First-principles data

r2SCAN+rVV10 run on C4H8Cl4O2Re [C2/c, no. 15] finished: number of 5d electrons per rhenium atom in filled states = 4.4, VBM-referenced center of mass of the occupied Re 5d partial DOS = -4.82 eV, number of 1s electrons per hydrogen atom in filled states = 0.7, VBM-referenced center of mass of the occupied H 1s partial DOS = -4.75 eV, number of 2p electrons per carbon atom in filled states = 2.9, VBM-referenced center of mass of the occupied C 2p partial DOS = -4.34 eV